Computed values

| Compound | Symmetry | Method | Phonon energy below which half of the resistivity at 77 K lies [meV] |
|---|---|---|---|
| B19 IrW | Pmma, #51 | PBEsol+SOC | 17 |
| Ir2MgRh | Imm2, #44 | r²SCAN | 16 |